Calculated properties

DFT (LDA) gives BaCuBi [P-6m2] an elastic constant C13 of 22.71 GPa, an elastic constant C33 of 75.54 GPa, an elastic constant C44 of 25.98 GPa, a Poisson's ratio (Hill average) of 0.261, a longitudinal speed of sound in a polycrystal of 3.320 km/s and a transverse speed of sound in a polycrystal of 1.889 km/s.